First-principles data

tetragonal BiOF (001)/orthorhombic Gd3GaO6 (110) junction
functional: r2SCAN+rVV10
work of separation: 0.75 J/m²
shortest distance across: 2.29 Å
interface dipole: 0.26 eV

KGdP4O12 (space group #14)
functional: DFT-r2SCAN
energy above hull: 0.0 meV/atom
cohesive energy: 5.57 eV/atom
density: 3.51 g/cm³

ordered Cs0.5K0.5Au (space group #38)
functional: DFT-r2SCAN
calculated least direct gap: 0.32 eV
calculated band gap with spin-orbit coupling: 0.22 eV

Y3ScO6 (space group #148), scandium self-interstitial
functional: DFT-HSE06
emission width at 300 K (hole capture at charge +2): 0.71 eV

Sn4PSe3 (space group P2/c)
functional: r2SCAN+rVV10
electrons per atom (filled shells, Sn 5s): 1.8
band centre from the Fermi level (filled shells, Sn 5s): -6.13 eV
electrons per atom (filled shells, Sn 5p): 1.9
electrons per atom (filled shells, P 3p): 3.7
band centre from the Fermi level (filled shells, P 3p): -3.30 eV
electrons per atom (filled shells, Se 4p): 4.5

LaIrBN (space group P4/nmm)
functional: DFT-r2SCAN
field gradient Vzz (N): -0.52 ×10²¹ V/m²
field gradient's asymmetry (N): 0.00
quadrupole coupling size (N): 0.257 MHz
highest NQR line (N): 0.193 MHz

RaV(PO4)2 (space group #12)
functional: DFT-HSE06
calculated least direct gap: 3.11 eV
calculated band gap with spin-orbit coupling: 3.03 eV

cubic LaZn (100)/rhombohedral BaTiF6 (10-10) junction
functional: r2SCAN+rVV10
remark: this method failed a lab check: work of separation
work of separation: 1.12 J/m²

gahnite (zinc aluminate), conduction-band electrons
functional: r2SCAN + spin-orbit coupling
Seebeck coefficient at 300 K (doping 1e+18 per cm³): -367 μV/K
Seebeck coefficient at 300 K (doping 1e+19 per cm³): -180 μV/K
Seebeck coefficient at 300 K (doping 1e+20 per cm³): -53 μV/K

LiEuPSe4 (space group #40)
functional: PBEsol+U
remark: signs depend on the cell's orientation
piezoelectric stress coefficient (e15): 0.41 C/m²
piezoelectric stress coefficient (e24): -0.30 C/m²
piezoelectric stress coefficient (e31): 0.70 C/m²
piezoelectric stress coefficient (e32): -0.57 C/m²
piezoelectric stress coefficient (e33): -0.12 C/m²

V2RuIr (space group #63)
functional: DFT-r2SCAN
plasma frequency: 3.40 eV
rms Fermi velocity: 3.55 ×10⁵ m/s
resistivity times mean free path: 18.1 ×10⁻¹⁶ Ω m²
lowest plasma frequency: 2.76 eV
highest plasma frequency: 4.20 eV
resistivity times mean free path along best axis: 13.1 ×10⁻¹⁶ Ω m²

triclinic HfZrO4 (101) [baddeleyite (-101)]/orthorhombic Pb3O4 (100) junction
functional: r2SCAN+rVV10
work of separation: 1.28 J/m²
shortest distance across: 2.01 Å
interface dipole: -0.04 eV

Ag3Ga (space group #221)
functional: DFT-PBEsol
density of states within about 0.2 eV of the Fermi level: 0.321 states/eV per atom
mean Fermi velocity: 11.03 10⁵ m/s
Drude plasma energy (mean over directions): 8.259 eV
resistivity times mean free path, ρλ (mean over directions): 8.528 10⁻¹⁶ Ω m²

SnGe2SiSe8 (space group #3)
functional: DFT-HSE06
shear modulus (Hill average): 11.86 GPa
Young's modulus (Hill average): 28.98 GPa
Poisson's ratio (Hill average): 0.221
longitudinal speed of sound in a polycrystal: 2.759 km/s
transverse speed of sound in a polycrystal: 1.650 km/s
elastic Debye temperature: 176.3 K

TiVZn4 (space group F-43m), double counting: fixed, bands: r2scan, kelvin: 600
functional: r2SCAN+DMFT at 600 K with a fixed double counting, paramagnetic
paramagnet's gap by DMFT: 0.0 eV
paramagnet's largest lasting local moment along one axis by DMFT: 1.73 μB
largest instantaneous local moment along one axis by DMFT: 2.54 μB

KNaFeBr4 (space group #4)
functional: DFT-HSE06
calculated band gap: 3.62 eV

WCu5 (space group #12)
functional: EAM (force field)
lowest optical phonon at the zone centre (negative if imaginary): 45.56 cm⁻¹

Y4AuSe2S (space group P2/m)
functional: DFT-r2SCAN
mean Bader charge (Y): 1.76 e
mean Bader charge (Au): -2.27 e
mean Bader charge (Se): -1.56 e
mean Bader charge (S): -1.66 e

LiCa2C3H (space group #127)
functional: r2SCAN+rVV10
density: 2.40 g/cm³
energy above competing phases: -45 meV/atom
cohesive energy: 4.90 eV/atom

Ti (0001)/ZnTiO3 (10−14) (ilmenite type)
functional: r2SCAN+rVV10 with HSE06 band edges
electron barrier: 0.84 eV

ScNiRuIn (space group #216)
functional: DFT-r2SCAN
formation energy: -0.42 eV per atom

Rb2GdTbTe4 (space group #164)
functional: r2SCAN+rVV10
remark: 4f levels left out
energy above hull: 3 meV/atom
density: 5.58 g/cm³
net moment without the 4f moments of Tb: 0.00 μB per formula unit

Sr2CeMgS5 (space group #36)
functional: DFT-r2SCAN
energy above hull: 45 meV/atom
cohesive energy: 4.78 eV/atom
density: 3.75 g/cm³

GaAs/In0.1875Al0.1875Ga0.625As heterojunction, (001) orientation, at the in-plane lattice constant of GaAs
functional: HSE06 + spin-orbit coupling
electron barrier from the first layer into the second: 0.00523 eV
hole barrier from the first layer into the second: 0.0264 eV
calculated first layer's gap: 1.30 eV
calculated second layer's gap: 1.34 eV

CuAlSeTe (space group #160)
functional: DFT-PBEsol
formation energy: -0.33 eV per atom

Ti8C3N4 (space group #12)
functional: DFT-r2SCAN
density: 5.08 g/cm³
energy above competing phases: 26 meV/atom
cohesive energy: 6.80 eV/atom
states at Fermi level: 0.26 per eV per atom

Ti3Pd4(101) surface (space group #139), 9.6 Å thick film
functional: MEAM (force field)
surface energy: 2.57 J/m²

ScCoIr2B2 (space group #66), biaxial ε∥ = +2%, (010) plane
functional: DFT-PBEsol
lowest optical phonon at the zone centre (negative if imaginary): -81.16 cm⁻¹

Li2PtH2 (space group #71)
functional: HSE06 + spin-orbit coupling
undoped Seebeck coefficient (c, 300 K): -6 μV/K
undoped Seebeck coefficient (c, 600 K): -8 μV/K
undoped Seebeck coefficient (c, 900 K): -9 μV/K

RbPt2Se3 (space group #166)
functional: DFT-r2SCAN
lowest optical phonon at the zone centre (negative if imaginary): 41.65 cm⁻¹

Ba7Ca2Mn5O20 (space group #166)
functional: r2SCAN+U
hole mass (in the ab plane): 1.9 m_e

manganese(III) phosphate (MnPO4) (space group #15)
functional: r2SCAN+U
nearest neighbours (P–O): 1.52 Å
nearest neighbours (Mn–O): 1.87 Å